Computed values

[r2SCAN+rVV10] tetragonal NdSbTe [#129]: volume of the unit cell = 178.1 Å³, number of atoms in the cell = 6, volume per atom = 29.69 Å³
[MS-PBEl] tetragonal Ni4GeSi [#123]: unit cell volume = 75.88 Å³, number of formula units Z = 1
[DFT-PBE] CdZnNbVO7 [P1]: unit cell volume = 160.2 Å³, number of atoms in the cell = 11
[DFT-PBE] trigonal ordered Cd0.5Zn0.5S0.5Se0.5 [#156]: unit cell volume (4 atoms) = 99.11 Å³